First-principles data

DFT (r2SCAN) run on Zr3SiO8 (I-42m) finished: bulk modulus = 228 GPa
r2SCAN+rVV10 run on Ta3B2 (100) (P4/mbm)/NdOCl (001) (P4/nmm) finished: shortest distance across = 2.50 Å, interface dipole = 0.689 eV
DFT (r2SCAN) run on HfCe2Na3S6 (C2/m) finished: resistivity times mean free path along worst axis = 80.4 ×10⁻¹⁶ Ω m²
r2SCAN+rVV10 run on C10H8ClMnN3O2 (P-1) finished: energy above hull = 225 meV/atom, cohesive energy = 5.12 eV/atom, density = 1.85 g/cm³
r2SCAN with HSE06 band edges run on crystalline NbZrN2 on amorphous Al2O3 with 4.5 O/nm² between them (remark: a learned potential made the glass; doubtful) finished: hole barrier = 3.326 eV
DFT (r2SCAN) run on Ca3Al2Se6O18 (R-3c), at a temperature of 600 K finished: median free path (heat carriers) = 19 nm, median speed (heat carriers) = 2.9 km/s, median lifetime (heat carriers) = 5.6 ps
DFT (r2SCAN) run on ZnY2S4 thiospinel, at a temperature of 600 K finished: lattice thermal conductivity = 3.1 W/(m K), isotopically pure lattice thermal conductivity = 3.1 W/(m K), lattice thermal conductivity in 100 nm grains = 1.8 W/(m K), lattice thermal diffusivity = 1.8 mm²/s, isochoric heat capacity = 1.72 MJ/(m³ K), heat capacity weighted anharmonic linewidth percent of frequency = 4.7
r2SCAN+rVV10 with HSE06 band edges run on SnAg2TeS2 (Imm2), Sn antisite on the Ag site, in the growth regime where the defect forms most readily (remark: further charges may be stable) finished: formation energy with Fermi level at valence band top (charge +3) = 0.54 eV, formation energy with Fermi level at valence band top (charge +1) = 0.14 eV, formation energy with Fermi level at valence band top (charge 0) = 1.07 eV